DFT results

Task: estimate the r2SCAN+rVV10 with HSE06 band edges result for monolayer MoSe<sub>2</sub> contacted by Mo(100) (remark: the sheet didn't stay whole; this method failed a lab check: a barrier's change between two contacts, against spectra).
Answer: electron Schottky barrier 0.799 eV and hole Schottky barrier 1.006 eV

Q: What does r2SCAN+rVV10 with HSE06 band edges give for Cmce Ga(111) on Fd-3m C(110), fit 4 (remark: this method failed a lab check: a barrier's change between two metals on one substrate)?
A: The electron Schottky barrier is 4.32 eV and the hole Schottky barrier is 0.980 eV.

Task: estimate the r2SCAN+rVV10 with HSE06 band edges result for monolayer WSe<sub>2</sub> contacted by Hf(10-10) (remark: this method failed a lab check: a barrier's change between two contacts, against spectra).
Answer: electron Schottky barrier 0.706 eV and hole Schottky barrier 1.043 eV

Q: What does r2SCAN with HSE06 band edges give for LuSi/Si(100), with Ge segregated at the interface (remark: this method failed its lab check)?
A: The electron Schottky barrier is 0.29 eV and the hole Schottky barrier is 0.83 eV.

Q: What does r2SCAN+rVV10 with HSE06 band edges give for Fm-3m ScB<sub>12</sub>(111) on P6<sub>3</sub>/mmc MoSe<sub>2</sub>(0001) (remark: this method failed a lab check: a barrier's change between two metals on one substrate)?
A: The electron Schottky barrier is 0.67 eV and the hole Schottky barrier is 0.74 eV.

Q: What does r2SCAN with HSE06 band edges give for NbB<sub>2</sub>/Ga<sub>2</sub>AsP(001) (remark: this method failed a lab check: a barrier's change between two contacts on one III–V crystal; this method failed a lab check: a barrier's change between two nitrides or other such compounds on Si or Ge)?
A: The electron Schottky barrier is 0.776 eV and the hole Schottky barrier is 1.03 eV.

Task: estimate the r2SCAN+rVV10 with HSE06 band edges result for Pm-3m BaMoO<sub>3</sub>(110) on Pnma LaScO<sub>3</sub>(100) (remark: this method failed a lab check: a barrier's change between two metals on one substrate).
Answer: electron Schottky barrier 2.16 eV and hole Schottky barrier 3.68 eV

Q: What does r2SCAN+rVV10 with HSE06 band edges give for Ta(110) bonded to lithium niobate-structured LiNbO<sub>3</sub>(11−20)?
A: The electron Schottky barrier is 0.89 eV.

Task: estimate the r2SCAN+rVV10 with HSE06 band edges result for P6/mmm YSi<sub>2</sub>(10-11) on P-3m1 CaMg<sub>2</sub>As<sub>2</sub>(0001) (remark: this method failed a lab check: a barrier's change between two metals on one substrate).
Answer: electron Schottky barrier 1.26 eV and hole Schottky barrier 0.581 eV

Q: What does r2SCAN with HSE06 band edges give for ScFe2 on α-Ga2O3(0001) (remark: this method failed its lab check)?
A: The electron Schottky barrier is -0.08 eV and the hole Schottky barrier is 4.70 eV.

Q: What does r2SCAN with HSE06 band edges give for ErSi on Si(001), with segregated H (remark: this method failed its lab check; 4f levels left out)?
A: The electron Schottky barrier is 0.39 eV and the hole Schottky barrier is 0.73 eV.

Task: estimate the r2SCAN+rVV10 with HSE06 band edges result for Pm-3m MgAu(100) on C2/m MgMoO<sub>4</sub>(110) (remark: this method failed a lab check: a barrier's change between two metals on one substrate).
Answer: electron Schottky barrier 0.52 eV and hole Schottky barrier 4.59 eV

Q: What does r2SCAN with HSE06 band edges give for Ru<sub>2</sub>Si/In<sub>2</sub>AsP(110) (remark: this method failed a lab check: a barrier's change between two contacts on one III–V crystal; this method failed a lab check: a barrier's change between two nitrides or other such compounds on Si or Ge)?
A: The electron Schottky barrier is -0.160 eV and the hole Schottky barrier is 0.911 eV.

Q: What does r2SCAN+rVV10 with HSE06 band edges give for P4/mbm V<sub>3</sub>B<sub>2</sub>(100) on P-6m2 InSe(0001) (remark: this method failed a lab check: a barrier's change between two metals on one substrate)?
A: The electron Schottky barrier is 0.642 eV and the hole Schottky barrier is 0.459 eV.

Q: What does r2SCAN with hybrid band edges give for the a-Ti<sub>0.7</sub>Sr<sub>0.3</sub>O<sub>1.24</sub>N<sub>0.31</sub>–4H-SiC interface (remark: a learned potential made the glass; this method failed a lab check: barrier for electrons)?
A: The conduction-edge offset (Ti<sub>0.7</sub>Sr<sub>0.3</sub>O<sub>1.24</sub>N<sub>0.31</sub> relative to 4H-SiC) is -0.228 eV.

Task: estimate the r2SCAN+rVV10 with HSE06 band edges result for P-62m Yb3Si5(10-10) on P63/mmc SrIn2P2(0001) (remark: this method failed a lab check: a barrier's change between two metals on one substrate).
Answer: electron Schottky barrier 0.869 eV and hole Schottky barrier 0.133 eV

Q: What does r2SCAN+rVV10 with HSE06 band edges give for Cmcm TaB(010) on I-42d AgGaSe<sub>2</sub>(110) (remark: this method failed a lab check: a barrier's change between two metals on one substrate)?
A: The electron Schottky barrier is 0.37 eV and the hole Schottky barrier is 1.02 eV.

Task: estimate the r2SCAN with hybrid band edges result for the a-Hf<sub>0.9</sub>Nb<sub>0.1</sub>O<sub>2.05</sub>–GaN interface (remark: a learned potential made the glass; this method failed a lab check: barrier for electrons).
Answer: conduction-edge offset (Hf<sub>0.9</sub>Nb<sub>0.1</sub>O<sub>2.05</sub> relative to GaN) 1.754 eV

Task: estimate the r2SCAN with HSE06 band edges result for Rh<sub>2</sub>Ge/Si(100).
Answer: electron Schottky barrier 0.630 eV and hole Schottky barrier 0.489 eV

Q: What does r2SCAN with HSE06 band edges give for ZrSi/CdTe(001) (remark: this method failed a lab check: a barrier's change between two contacts on one III–V crystal; this method failed a lab check: a barrier's change between two nitrides or other such compounds on Si or Ge)?
A: The electron Schottky barrier is 0.80 eV and the hole Schottky barrier is 0.44 eV.

Task: estimate the r2SCAN+rVV10 with HSE06 band edges result for Pt(111) bonded to pseudobrookite-structured Ta<sub>3</sub>N<sub>5</sub>(110).
Answer: electron Schottky barrier 0.83 eV

Task: estimate the r2SCAN with HSE06 band edges result for ZrRuSi/AlGaSb<sub>2</sub>(001) (remark: this method failed its lab check).
Answer: electron Schottky barrier 0.66 eV and hole Schottky barrier 0.19 eV

Task: estimate the r2SCAN+rVV10 with HSE06 band edges result for Ir(001) bonded to antifluorite-structured Na<sub>2</sub>O(110).
Answer: electron Schottky barrier 1.07 eV

Task: estimate the r2SCAN with HSE06 band edges result for HfRu/AlGaN<sub>2</sub>(0001) (remark: this method failed its lab check).
Answer: electron Schottky barrier 1.67 eV and hole Schottky barrier 2.52 eV